Simulation summary

## Ba₄As₂O [P2₁/m, #11]
r²SCAN + SOC results
spin splitting ΔEVB: 0.00 meV
linear spin-splitting coefficient for holes: 0.00 eV Å
conduction-band spin splitting Δc: 0.00 meV
CB spin-splitting coefficient α: 0.00 eV Å

## AlAgSe₂ [P4̄m2, #115]
r²SCAN + SOC results
spin splitting ΔEVB: 0.00 meV
conduction-band spin splitting Δc: 0.00 meV
CB spin-splitting coefficient α: 0.09 eV Å